DFT results

## Ta2Te3 [C2/m]
r²SCAN+rVV10 results
unit cell volume: 529.4 Å³
number of atoms in the cell: 20

## MnTiO$_{4}$ [P2$_{1}$/m, monoclinic]
r²SCAN+U results
volume of the conventional unit cell: 128.9 Å³
number of atoms in the cell: 12

## BaSrZnP2 [Cmc21]
r²SCAN+rVV10 results
volume of the conventional unit cell: 559.6 Å³
number of formula units Z: 4

## PtNiGe$_{2}$ [P2$_{1}$/m, monoclinic]
optB88-vdW results
conventional cell volume (Z = 2): 125.7 Å³

## Rh$_{2}$VIn [Fm$\bar{3}$m, cubic]
DFT-PBE results
cell volume V: 248.3 Å³
number of formula units Z: 4
volume per atom: 15.52 Å³

## rock-salt TiN [Fm-3m]
DFT-PBEsol results
volume of the unit cell (Z = 4): 74.33 Å³

## CuAl2-type Ta$_{2}$Ni
EAM (force field) results
volume of the unit cell: 185.2 Å³
number of atoms in the cell: 12

## CoPtNi$_{3}$ [R3m, rhombohedral]
PET-OMat-S (machine-learned potential) results
volume of the unit cell (hexagonal axes, 15 atoms): 180.8 Å³

## Pd5Ge [C2/m]
DFT-r2SCAN results
cell volume: 179.1 Å³
number of formula units Z: 2

## Zr3Se2Te4 [P-3m1]
HSE06+D3(BJ) results
unit-cell volume: 237.3 Å³
number of atoms in the cell: 9
volume per atom: 26.37 Å³

## Na2Ag2SiS4 [Fddd]
r²SCAN+rVV10 results
unit cell volume: 1554 Å³
number of atoms in the cell: 72

## Zn$_{2}$Ti$_{4}$N$_{3}$ [P$\bar{3}$m1, trigonal]
DFT-r2SCAN results
unit cell volume (9 atoms): 104.8 Å³
volume per atom: 11.64 Å³

## KAgPdBr$_{6}$ [P2$_{1}$, monoclinic]
r²SCAN+rVV10 results
unit cell volume: 500.6 Å³
number of formula units Z: 2
volume per atom: 27.81 Å³

## BaZnS$_{2}$O$_{8}$ [R$\bar{3}$, rhombohedral]
MACE-MPA-0 (machine-learned potential) results
unit cell volume (hexagonal axes, 36 atoms): 480.5 Å³

## Zr$_{2}$MnIr$_{2}$RhAl$_{2}$ [P$\bar{4}$m2, tetragonal]
MACE-MPA-0 (machine-learned potential) results
unit cell volume (8 atoms): 126.4 Å³
volume per atom: 15.80 Å³

## BaAg$_{2}$SiTe$_{3}$S [Cm, monoclinic]
r²SCAN+rVV10 results
unit cell volume (16 atoms): 471.4 Å³
volume per atom: 29.46 Å³

## Ta$_{3}$ZrW$_{2}$ [P4/mmm, tetragonal]
r²SCAN-L results
cell volume V: 109.1 Å³
number of atoms in the cell: 6

## Zn$_{2}$GeSnO$_{6}$ [R3, rhombohedral]
DFT-PBEsol results
unit cell volume (hexagonal axes): 320.3 Å³
number of formula units Z: 3
volume per atom: 10.68 Å³

## Al3Cr2O5(OH)5 [Cm]
DFT-PBE results
unit cell volume: 335.6 Å³
number of atoms in the cell: 40

## Hf$_{4}$Pt$_{4}$Zn$_{3}$Hg [P$\bar{1}$, triclinic]
DFT-PBEsol results
volume of the conventional unit cell: 206.2 Å³
number of atoms in the cell: 12
volume per atom: 17.19 Å³

## cubic Laves phase LaAl$_{2}$ [Fd$\bar{3}$m, cubic]
DFT-PBE results
cell volume V: 541.9 Å³
number of formula units Z: 8

## MgAl$_{2}$B$_{6}$ [R$\bar{3}$m, rhombohedral]
PET-OMAD-S (machine-learned potential) results
unit-cell volume (hexagonal axes): 234.7 Å³
number of atoms in the cell: 27
volume per atom: 8.691 Å³

## A15 Ta$_{3}$Ge [Pm$\bar{3}$n, cubic]
r²SCAN+rVV10 results
unit-cell volume (Z = 2): 135.2 Å³
volume per atom: 16.90 Å³

## B2 YZn [Pm-3m]
DFT (LDA) results
unit-cell volume (2 atoms): 41.82 Å³
volume per atom: 20.91 Å³